Calculated properties

K2Bi2O5 (space group P1) by DFT-r2SCAN => effective hole mass at 17 degrees from the direction perpendicular to the a–c plane 5.7 m₀, effective hole mass 19° away from the [11−1] direction 8.7 m₀, effective hole mass along a direction tilted 5° from the c axis 20 m₀
orthorhombic RhPSe (space group #29) by DFT-r2SCAN => effective hole mass parallel to a 0.46 m₀, hole eff. mass (b direction) 0.57 m₀, effective hole mass along the crystallographic c axis 0.65 m₀
hexagonal BaYSi4N7 (space group #186) by DFT-r2SCAN => effective mass of holes in the a–b plane 6.7 m₀, effective hole mass along the crystallographic c axis 0.82 m₀
triclinic In2O(AsO4) (space group #2) by DFT-r2SCAN => effective hole mass 14° away from the [1−11] direction 1.5 m₀, hole mass 25° off the a-axis 4.4 m₀, effective hole mass 18° away from the [111] direction 8.6 m₀
Rb2S2 (space group Immm) by r2SCAN+rVV10 => effective hole mass parallel to a 1.6 m₀, hole eff. mass (b direction) 3.0 m₀, effective hole mass along the crystallographic c axis 3.4 m₀
CdBeTe2 (space group I-42d) by r2SCAN+rVV10 => effective mass of holes in the a–b plane 0.54 m₀, effective hole mass along the crystallographic c axis 0.51 m₀
monoclinic LaEu2TaO6 (space group #12) by DFT-r2SCAN => effective hole mass along the crystallographic c axis 45 m₀